DFT-PBE run on Mn6AuGaC2 in P4/mmm (remark: another spin order may be lower) finished: total magnetization = 14.40 μB per formula unit
r2SCAN+rVV10 run on Sr3Sb in #62 finished: magnetic moment = 1.0 μB per formula unit
DFT-r2SCAN run on K26Si6O25 in P3 finished: magnetic moment per formula unit = 0.00 μB
r2SCAN+U run on VFeMgO4 in #76 finished: magnetic moment per formula unit = 3.00 μB